First-principles data

Q: What does r2SCAN meta-GGA give for orthorhombic Mo2NbZrGe2 (space group Pmn2_1, #31)?
A: The unit cell volume is 201.5 Å³ and the number of atoms in the cell is 12.

Q: What does r2SCAN meta-GGA give for tetragonal BeCuP (space group P4/nmm, #129)?
A: The unit cell volume is 74.82 Å³, the number of formula units Z is 2 and the volume per atom is 12.47 Å³.

Task: estimate the r2SCAN meta-GGA result for hexagonal AlTaB4 (space group P6/mmm, #191).
Answer: unit cell volume (6 atoms) 52.86 Å³

Task: estimate the HSE06 hybrid DFT result for tetragonal iridium oxide (space group P4_2/mnm, #136).
Answer: unit cell volume (Z = 2) 63.30 Å³

Q: What does r2SCAN meta-GGA give for monoclinic Nb5Se2S2 (space group C2/m, #12)?
A: The unit cell volume is 324.5 Å³ and the number of atoms in the cell is 18.

Task: estimate the HISS result for orthorhombic Cd2Re3Mn3Ge4 (space group Cmmm, #65).
Answer: unit cell volume (Z = 2) 431.2 Å³ and volume per atom 17.97 Å³

Q: What does DFT (PBEsol) give for orthorhombic Ti2WTaSi4 (space group Pmm2, #25)?
A: The unit cell volume is 118.6 Å³, the number of atoms in the cell is 8 and the volume per atom is 14.83 Å³.

Q: What does MACE-MPA-0 (machine-learned potential) give for tetragonal InNi2La2 (space group P4/mbm, #127)?
A: The unit cell volume (Z = 2) is 228.0 Å³ and the volume per atom is 22.80 Å³.

Task: estimate the r2SCAN meta-GGA result for orthorhombic BiCe3Ge4O16 (space group C222, #21).
Answer: unit cell volume (48 atoms) 649.9 Å³

Q: What does r2SCAN meta-GGA give for Zr4AgSnC2 (space group P-6m2)?
A: The unit cell volume is 142.0 Å³, the number of atoms in the cell is 8 and the volume per atom is 17.75 Å³.

Task: estimate the r2SCAN+rVV10 result for Rb3Ho2YS6 (space group C2/m).
Answer: unit cell volume (Z = 2) 640.8 Å³ and volume per atom 26.70 Å³

Task: estimate the SG4 result for monoclinic ordered HgS0.25Te0.25Se0.5 (space group Cm, #8).
Answer: unit cell volume 470.2 Å³ and number of atoms in the cell 16